{"formula": "barium cobalt nitride BaCoN", "sg": "Cmcm", "xc": "PBEsol", "cell volume (Z = 4) [Å³]": 241.2}
{"formula": "CeLaSiCl2", "sg": "P3m1", "xc": "r2SCAN+rVV10", "cell volume [Å³]": 144.3, "number of atoms in the cell": 5}
{"formula": "Cu8HfSn3S12", "sg": "P1", "xc": "B3LYP", "cell volume V (Z = 1) [Å³]": 516.0, "volume per atom [Å³]": 21.50}
{"formula": "PtTiS2Se2", "sg": "P-3m1", "xc": "r2SCAN+D3(BJ)", "unit cell volume (6 atoms) [Å³]": 123.6}
{"formula": "WTa2CN2", "sg": "Pm", "xc": "HSE03+SOC", "cell volume [Å³]": 67.09, "number of formula units Z": 1}
{"formula": "H4MnAs3NS6", "sg": "R3", "xc": "HSE06", "volume of the unit cell (hexagonal axes) [Å³]": 847.2, "number of atoms in the cell": 45}
{"formula": "scandium aluminum oxide Sc3AlO6", "sg": "R3", "xc": "MACE-MPA-0 (machine-learned potential)", "unit cell volume (hexagonal axes) [Å³]": 331.8, "number of atoms in the cell": 30}
{"formula": "zirconium cobalt nitride Zr6Co2N", "sg": "C2/m", "xc": "r2SCAN", "unit cell volume [Å³]": 323.3, "number of formula units Z": 2}
{"formula": "magnesium tantalum nitride MgTa2N4", "sg": "Cmcm", "xc": "r2SCAN", "cell volume V (28 atoms) [Å³]": 310.8, "volume per atom [Å³]": 11.10}
{"formula": "ruthenium niobium germanide Ru2NbGe", "sg": "I4/mmm", "xc": "r2SCAN", "unit cell volume (8 atoms) [Å³]": 117.4}
{"formula": "barium magnesium molybdenum oxide BaMgMoO5", "sg": "P-1", "xc": "r2SCAN", "cell volume (80 atoms) [Å³]": 1250}
{"formula": "Ag2BiCu4O8", "sg": "P2/c", "xc": "r2SCAN", "volume of the unit cell [Å³]": 380.1, "number of atoms in the cell": 30}